Computed values

r²SCAN+rVV10 gives SnBaAs₂ [I4̄2d, no. 122] a distance to the next valence band of 1.33 eV.
DFT-PBEsol gives NaCl-type InP (biaxially strained by -0.5% in the (110) plane) a lowest optical phonon at the zone centre (negative if imaginary) of 172.4 cm⁻¹.
r²SCAN with HSE06 band edges gives the point defect Oᵢ in YOF [Pnma, no. 62] a unpaired electrons (charge +2) of 0.00, a unpaired electrons (charge +1) of 1, a unpaired electrons (charge 0) of 0.00 and a unpaired electrons (charge -2) of 0.00.
hybrid DFT (HSE06) predicts that BiY₆O₁₂ [R3̄, no. 148] has a calculated least direct gap of 1.52 eV.